{"formula": "WAlGe", "sg": "F222", "xc": "DFT (r2SCAN)", "cell volume V (Z = 8) [Å³]": 359.5}
{"formula": "SrLaInO4", "sg": "I4mm, no. 107", "xc": "DFT (r2SCAN)", "cell volume V [Å³]": 214.7, "number of atoms in the cell": 14, "volume per atom [Å³]": 15.33}
{"formula": "CoTiO3", "sg": "R-3, no. 148", "xc": "r²SCAN+U", "cell volume V (hexagonal axes) [Å³]": 310.5, "number of atoms in the cell": 30}
{"formula": "SrCa(CO3)2", "sg": "Pmc21, no. 26", "xc": "DFT (r2SCAN)", "cell volume V [Å³]": 246.2, "number of atoms in the cell": 20}
{"formula": "Y2CoPtGa4Al8", "sg": "I4/mmm, no. 139", "xc": "DFT (PBEsol)", "cell volume V (Z = 2) [Å³]": 558.8, "volume per atom [Å³]": 17.46}
{"formula": "Hg3S2I2", "sg": "Imma, no. 74", "xc": "r²SCAN+rVV10", "cell volume V (56 atoms) [Å³]": 1751}
{"formula": "Mn2WSi", "sg": "P4/mmm, no. 123", "xc": "DFT (r2SCAN)", "cell volume V [Å³]": 47.92, "number of atoms in the cell": 4}
{"formula": "PtMnSTe", "sg": "R3m, no. 160", "xc": "rev-vdW-DF2", "cell volume V (hexagonal axes, 12 atoms) [Å³]": 258.4, "volume per atom [Å³]": 21.53}
{"formula": "BiInSe3", "sg": "Pnma, no. 62", "xc": "DFT (PBEsol)", "cell volume V (Z = 4) [Å³]": 539.6}
{"formula": "fcc Lu", "xc": "PET-MAD-S 1.6 (machine-learned potential)", "cell volume V (4 atoms) [Å³]": 113.0, "volume per atom [Å³]": 28.26}
{"formula": "Cd2AlO4", "sg": "I4/mmm", "xc": "SevenNet-l3i5 (machine-learned potential)", "cell volume V [Å³]": 163.1, "number of atoms in the cell": 14}
{"formula": "InGaS3", "sg": "R3c", "xc": "r²SCAN+D3(BJ)", "cell volume V (hexagonal axes) [Å³]": 596.9, "number of formula units Z": 6}
{"formula": "W2Ru3Ag3", "sg": "Amm2, no. 38", "xc": "PET-OMAD-S (machine-learned potential)", "cell volume V [Å³]": 239.9, "number of formula units Z": 2}
{"formula": "ZrNF", "sg": "Pmmn, no. 59", "xc": "DFT (r2SCAN)", "cell volume V (6 atoms) [Å³]": 78.12}
{"formula": "Yb2NiIrO6", "sg": "C2/m, no. 12", "xc": "r²SCAN+U", "cell volume V (Z = 2) [Å³]": 227.8}
{"formula": "TlCO3", "sg": "R-3, no. 148", "xc": "DFT (r2SCAN)", "cell volume V (hexagonal axes) [Å³]": 440.1, "number of atoms in the cell": 30}